DFT results

Sr3OTe2 in C2/c was studied in r2SCAN meta-GGA, where its magnetic moment per formula unit equals 0.00 μB. AcPtSb in F-43m was studied in r2SCAN meta-GGA, where its total spin moment equals 0.00 μB per formula unit. CeTa2O6 in Pmma was studied in DFT (PBE), where its magnetic moment per formula unit equals 0.00 μB. CoPdAg2In in P3m1 was studied in HSE06 hybrid DFT (remark: another spin order may be lower), where its total spin moment equals 2.15 μB per formula unit. NaSmCoWO6 in P21 was studied in r2SCAN+U+rVV10 (remark: 4f moments left out), where its magnetic moment equals 0.00 μB per formula unit. Within r2SCAN+D4, POI3 in Pnma is found to have a magnetic moment per formula unit of 0.00 μB. BaMnPF in P4/nmm was studied in LDA+U (remark: other calculations of this phase find no net moment), where its magnetic moment equals 4.94 μB per formula unit. GeNb2O5 in P21/c was studied in r2SCAN meta-GGA, where its total spin moment equals 0.00 μB/formula unit. Within r2SCAN+rVV10, LiTlRe2O8 in P-3 is found to have a net magnetic moment of 0.00 μB/formula unit. Within DFT-LDA, ReRhCoSi in F-43m (remark: another spin order may be lower) is found to have a total magnetic moment of 1.22 μB/formula unit. Within r2SCAN meta-GGA, ZrTa3Mn4 in Im-3m is found to have a total spin moment per formula unit of 0.00 μB. CoMn2O5 in Amm2 was studied in r2SCAN meta-GGA (remark: another spin order may be lower), where its magnetic moment per formula unit equals 6.0 μB.